DFT results

When NaBH4 (space group P42/nmc) is calculated with r2SCAN+rVV10, the orientation-averaged dn/dp is 15.00 10⁻³ per GPa, the highest photoelastic stress coefficient is 3.3 per TPa, the maximum M2 (longitudinal acoustic mode) is 3.10 10⁻¹⁵ s³/kg and the largest Brillouin scattering figure of merit n⁷p²/ρv is 156.7 10⁻⁹ m² s/kg.
We ran r2SCAN meta-GGA on KGe2SiP3 (space group Pmc2_1, No. 26) and found that its electronic dielectric constant is 7.15.
We ran r2SCAN meta-GGA on Er3Rh5Al2 (space group R-3m, No. 166) (remark: 4f moments left out) and found that its magnetization M is 0.0 μB/atom.
We ran r2SCAN+rVV10 on MgNb2N (space group P6_3/mmc, No. 194) and found that its mean atomic volume is 15 Å^3/atom.
When Sr2CoMnO6 (space group I4/mmm) is calculated with r2SCAN+U, the density is 5.61 g/cc, the ΔE vs. competing phases is 61 meV atom⁻¹ and the DOS at the Fermi level is 0.44 per eV per atom.
When rhombohedral sodium metaniobate (space group R3c, No. 161) is calculated with the Bethe-Salpeter equation (on r2SCAN's bands), the lowest singlet exciton binding energy from the Bethe–Salpeter equation is 0.662 eV, the energy of the first non-dark singlet exciton relative to the lowest singlet is 196 meV and the exciton singlet–triplet splitting is 155.0 meV.
We ran r2SCAN meta-GGA on ThCoC (space group P4_2/mmc, No. 131) and found that its calculated energy gap is 0.0 eV.
We ran r2SCAN+U on olivine LiFeAsO4 (space group Pnma) and found that its density is 4.27 g/cc and its ΔE vs. competing phases is 7 meV atom⁻¹.
We ran PBEsol+DMFT at 600 K with a fixed double counting on ScTiFe3Ge (space group P6_3mc, No. 186) (double counting: fixed, kelvin: 600) and found that its magnetic-ion character at the poorer band edge in DMFT, set to 0 if gapless or if a wide band determines the gap is 0.0 %.
When Al3PAs2 (space group P3m1) (-1% biaxial strain in the (10-10) plane) is calculated with GGA-PBEsol (remark: without LO-TO splitting), the maximum zone-center phonon frequency (no LO-TO splitting) is 435 cm-1.
When Zn2SeTe (space group R3m) is calculated with Stillinger-Weber (force field) (remark: without LO-TO splitting), the maximum zone-center phonon frequency (no LO-TO splitting) is 314 cm-1.
When monoclinic strontium zinc tungstate is calculated with HSE06@PBE, the calculated smallest valence-to-conduction band gap at the same k-point is 5.091 eV.
When Cr2V3Se6 (space group P-31m, No. 162) is calculated with r2SCAN meta-GGA, the mean atomic volume is 19 Å^3/atom.
When LiCu5Be(BF4)F12 (space group P1, No. 1) is calculated with r2SCAN+rVV10, the density is 4.16 g/cc and the ΔE vs. competing phases is 41 meV atom⁻¹.
We ran GGA-PBE on ω-titanium (at a pressure of 12 GPa) and found that its calculated energy gap is 0.0 eV. When Ti (P63/mmc) at ambient pressure is measured, the band gap is 0 eV (a metal, no gap).
When K3FeBrF5 (space group P4/m, No. 83) is calculated with HSE06 hybrid DFT, the redshift of the HSE06 gap Eg upon FM alignment of the moments is 1.25 eV and the HSE06 electronic gap with all magnetic moments aligned parallel is 3.14 eV.